Computed values

Formula, Space group, Method, Result
Nb3Au, Pm-3n, PBE, volume of the conventional unit cell (8 atoms) 143.1 Å³
InAl₂BN₄, P4̄2m, optB88-vdW, cell volume 83.30 Å³; number of formula units Z 1